Simulation summary

Calculations on conduction electrons in SrCuAs (space group #194) with HSE06 + spin-orbit coupling yield a maximum power factor per unit relaxation time (PF/τ) at 300 K of 18 ×10¹⁰ W/(m K² s), a maximum power factor per unit relaxation time (PF/τ) at 600 K of 43 ×10¹⁰ W/(m K² s) and a maximum power factor per unit relaxation time (PF/τ) at 900 K of 80 ×10¹⁰ W/(m K² s).

With r2SCAN meta-GGA, we obtain for Ni2Rh4IrPt (space group #123) a V/N of 13.3 Å³/atom.

With r2SCAN + spin-orbit coupling, we obtain for LuPSe4 (space group P-1) a valence-band spin splitting of 0.00 meV, a VB spin-splitting coefficient α of 0.00 eV Å, an energy separation of the spin-split conduction bands of 0.00 meV and a linear spin-splitting coefficient of the conduction band of 0.00 eV Å.

Calculations on CoO(100) on Rh2S3(100) with r2SCAN+rVV10 yield a work of separation (WoS) of 0.99 J/m², a shortest distance across the interface of 2.37 Å and an interface dipole of -1.10 eV.

With r2SCAN meta-GGA, we obtain for GaAl(BO3)2 (space group #148) a density of 4.32 g/cm³, a decomposition energy ΔE_d (compound minus competing phases) of -1 meV per atom and an E_coh of 6.24 eV per atom.

Calculations on Cu_i in Hf–Si–O glass (16.7 at.% Hf, 16.7 at.% Si and 66.7 at.% O) (site average) with HSE06 hybrid DFT (remark: this method failed its lab check; a learned potential made the glass) yield a (1+/1-) level relative to the valence band maximum of 4.49 eV and a (1+/1-) level's depth below the conduction band minimum of 1.44 eV.

With r2SCAN meta-GGA, we obtain for Sc2NiAg (space group P4/mmm) a superconducting gap Δ of 0.12 meV, a λ_L of 43 nm, a coherence length in the superconducting state of 630 nm, an electronic heat capacity coefficient renormalised by electron-phonon coupling of 10 mJ/(K² mol of formula units), a spin-summed density of states at the Fermi energy of 0.71 per eV per atom and a ħω_p of 5.6 eV.

Calculations on F on O's site next to Y on Sn's site in alpha-SnO (space group P4/nmm) with r2SCAN meta-GGA (remark: F_O–Y_Sn(0) has rearranged away from the named sites) yield a metastable (1+/0) level relative to the valence band maximum of 0.04 eV.

With r2SCAN+rVV10, we obtain for BiAuS2 (space group #1) an effective mass m_n* for electrons 6° away from the a axis of 0.18 mₑ, an electron mass 15° off the [01−1] direction of 0.56 mₑ and an electron mass 11° off the [1−1−1] direction of 1.5 mₑ.

Calculations on Y3Cu3Sb4 (space group #220) with r2SCAN meta-GGA yield a 1D u_rms(Y) at 0 K of 0.042 Å, a 1D u_rms(Cu) at 0 K of 0.044 Å and a 1D u_rms(Sb) at 0 K of 0.035 Å.

With r2SCAN+rVV10, we obtain for CrV2Te6 (space group C2/m) a stiffness coefficient c44 of 19.9 GPa, a stiffness coefficient c55 of 16.6 GPa, a stiffness coefficient c66 of 16.4 GPa, a stiffness coefficient c15 of 5.0 GPa, a stiffness coefficient c25 of 3.5 GPa and a stiffness coefficient c35 of 8.5 GPa.

Calculations on MgGa2GeO6 (space group C2/c) with r2SCAN meta-GGA yield an energy above the convex hull of 126 meV per atom, an E_coh of 4.93 eV per atom and a density of 4.69 g/cm³.